Calculated properties

* tetragonal CuRb3F7 (space group P4/mbm): r2SCAN E_above_hull 7 meV/atom, E_coh 3.45 eV per atom, density of states at the Fermi level 0.59 per eV per atom, unrenormalised electronic heat capacity coefficient 15.3 mJ/(mol K²), theoretical density 4.07 g/cc
* TaV3Mo6 (space group P-1): r2SCAN E_above_hull 58 meV/atom, E_coh 5.67 eV per atom, density of states at the Fermi level 0.60 per eV per atom, unrenormalised electronic heat capacity coefficient 14.2 mJ/(mol K²), theoretical density 9.99 g/cc, formation energy with SOC -0.095 eV per atom
* orthorhombic CuPtRuNb (space group Pmmm): r2SCAN E_above_hull 60 meV/atom, E_coh 5.94 eV per atom, density of states at the Fermi level 0.21 per eV per atom, unrenormalised electronic heat capacity coefficient 2.00 mJ/(mol K²), theoretical density 13.06 g/cc, formation energy with SOC -0.364 eV per atom
* orthorhombic GaPd8Ta2 (space group Immm): r2SCAN E_above_hull 85 meV/atom, E_coh 5.13 eV per atom, density of states at the Fermi level 0.33 per eV per atom, unrenormalised electronic heat capacity coefficient 8.6 mJ/(mol K²), theoretical density 12.45 g/cc, formation energy with SOC -0.441 eV per atom
* tetragonal CuLaCa2Ba (space group P4/mmm): r2SCAN E_above_hull 93 meV/atom, E_coh 2.78 eV per atom, density of states at the Fermi level 1.11 per eV per atom, unrenormalised electronic heat capacity coefficient 13.15 mJ/(mol K²), theoretical density 3.52 g/cc
* orthorhombic GaZnBa3 (space group Cmcm): r2SCAN+rVV10 E_above_hull 24 meV/atom, E_coh 2.54 eV per atom, density of states at the Fermi level 0.61 per eV per atom, unrenormalised electronic heat capacity coefficient 7.15 mJ/(mol K²), theoretical density 4.70 g/cc
* tetragonal Pa2Rb3O5F2 (space group I4/mmm): r2SCAN E_above_hull 45 meV/atom, E_coh 5.85 eV per atom, density of states at the Fermi level 0.88 per eV per atom, unrenormalised electronic heat capacity coefficient 25.0 mJ/(mol K²), theoretical density 6.11 g/cc, formation energy with SOC -3.279 eV per atom
* tetragonal Pt9Ti2Zr (space group P4/mmm): r2SCAN E_above_hull 12 meV/atom, E_coh 6.49 eV per atom, density of states at the Fermi level 0.17 per eV per atom, unrenormalised electronic heat capacity coefficient 4.7 mJ/(mol K²), theoretical density 17.37 g/cc, formation energy with SOC -0.951 eV per atom
* monoclinic Ga2Au2Ni (space group P21/m): r2SCAN E_above_hull 44 meV/atom, E_coh 3.65 eV per atom, density of states at the Fermi level 0.35 per eV per atom, unrenormalised electronic heat capacity coefficient 4.10 mJ/(mol K²), theoretical density 12.31 g/cc, formation energy with SOC -0.229 eV per atom
* monoclinic CuNi2Sc2 (space group C2/c): r2SCAN E_above_hull 13 meV/atom, E_coh 4.64 eV per atom, density of states at the Fermi level 0.60 per eV per atom, unrenormalised electronic heat capacity coefficient 7.10 mJ/(mol K²), theoretical density 5.93 g/cc
* Y3MgPd3 (space group Cmcm): r2SCAN E_above_hull 41 meV/atom, E_coh 4.55 eV per atom, density of states at the Fermi level 0.66 per eV per atom, unrenormalised electronic heat capacity coefficient 10.92 mJ/(mol K²), theoretical density 6.53 g/cc
* CaTi4Rh5 (space group P4/mmm): r2SCAN E_above_hull 9 meV/atom, E_coh 5.56 eV per atom, density of states at the Fermi level 0.73 per eV per atom, unrenormalised electronic heat capacity coefficient 17.1 mJ/(mol K²), theoretical density 7.81 g/cc
* monoclinic BiPbNa2Cl8 (space group P2/m): r2SCAN+rVV10 E_above_hull 66 meV/atom, E_coh 2.98 eV per atom, density of states at the Fermi level 0.25 per eV per atom, unrenormalised electronic heat capacity coefficient 7.1 mJ/(mol K²), theoretical density 3.74 g/cc, formation energy with SOC -1.383 eV per atom
* trigonal Gd2PCl2 (space group P-3m1): r2SCAN+rVV10 E_above_hull 0.0 meV/atom, E_coh 5.20 eV per atom, density of states at the Fermi level 0.31 per eV per atom, unrenormalised electronic heat capacity coefficient 3.70 mJ/(mol K²), theoretical density 5.45 g/cc
* La3Fe2Si4 (space group C2/m): r2SCAN E_above_hull 78 meV/atom, E_coh 4.99 eV per atom, density of states at the Fermi level 0.42 per eV per atom, unrenormalised electronic heat capacity coefficient 9.00 mJ/(mol K²), theoretical density 5.59 g/cc
* tetragonal Ag3ScY2 (space group P4/mmm): r2SCAN E_above_hull 10 meV/atom, E_coh 3.77 eV per atom, density of states at the Fermi level 0.60 per eV per atom, unrenormalised electronic heat capacity coefficient 8.46 mJ/(mol K²), theoretical density 6.73 g/cc
* orthorhombic CoTl3Br6 (space group Cmc21): r2SCAN+U+rVV10 E_above_hull 99 meV/atom, density of states at the Fermi level 0.59 per eV per atom, unrenormalised electronic heat capacity coefficient 13.8 mJ/(mol K²), theoretical density 5.68 g/cc, formation energy with SOC -0.661 eV per atom
* orthorhombic InAu3Mg2La3 (space group Amm2): r2SCAN E_above_hull 0.0 meV/atom, E_coh 3.87 eV per atom, density of states at the Fermi level 0.70 per eV per atom, unrenormalised electronic heat capacity coefficient 14.76 mJ/(mol K²), theoretical density 8.52 g/cc, formation energy with SOC -0.800 eV per atom
* tetragonal RhGdSi3 (space group I4mm): r2SCAN E_above_hull 0.0 meV/atom, E_coh 5.50 eV per atom, density of states at the Fermi level 0.31 per eV per atom, unrenormalised electronic heat capacity coefficient 3.65 mJ/(mol K²), theoretical density 6.73 g/cc
* YNiGa6 (space group P4/mmm): r2SCAN E_above_hull 20 meV/atom, E_coh 3.65 eV per atom, density of states at the Fermi level 0.23 per eV per atom, unrenormalised electronic heat capacity coefficient 4.32 mJ/(mol K²), theoretical density 6.82 g/cc
* monoclinic Co2FeTi8 (space group C2/m): r2SCAN E_above_hull 80 meV/atom, E_coh 4.80 eV per atom, density of states at the Fermi level 0.59 per eV per atom, unrenormalised electronic heat capacity coefficient 15.2 mJ/(mol K²), theoretical density 5.59 g/cc
* rhombohedral ZnV6 (space group R-3): r2SCAN E_above_hull 6 meV/atom, E_coh 4.24 eV per atom, density of states at the Fermi level 1.00 per eV per atom, unrenormalised electronic heat capacity coefficient 16.59 mJ/(mol K²), theoretical density 6.52 g/cc
* monoclinic Ga3Co7 (space group C2/m): r2SCAN E_above_hull 4 meV/atom, E_coh 4.27 eV per atom, density of states at the Fermi level 0.48 per eV per atom, unrenormalised electronic heat capacity coefficient 11.3 mJ/(mol K²), theoretical density 8.93 g/cc
* orthorhombic Zn2Au2Rh (space group Cmmm): r2SCAN E_above_hull 26 meV/atom, E_coh 3.34 eV per atom, density of states at the Fermi level 0.23 per eV per atom, unrenormalised electronic heat capacity coefficient 2.75 mJ/(mol K²), theoretical density 13.44 g/cc, formation energy with SOC -0.299 eV per atom